Within PET-OMAD-S (machine-learned potential), As8Cd3Mg in No. 21 is found to have a mean linear thermal expansion coefficient at 300 K of 6.445 10⁻⁶/K, a mean Grüneisen parameter at 300 K of 0.464, a heat capacity at constant pressure at 300 K of 285.5 J/(mol K) and an entropy at 298.15 K of 469.8 J/(mol K).